Calculated properties

Ta2Si(112) (CuAl2 type) covered by Au(111) | r²SCAN+rVV10 | reversible work per unit area to separate the interface into two free surfaces: 2.96 J m⁻² | work of adhesion (capped at twice the metal surface energy): 2.45 J m⁻² | contact angle θ: 0 deg | interface distance d_int: 2.10 Å
bilayer Bi2TeSe2 | r²SCAN+rVV10 (remark: this method failed a lab check: work of separation) | energy per unit area required to separate the layers: 0.297 J m⁻²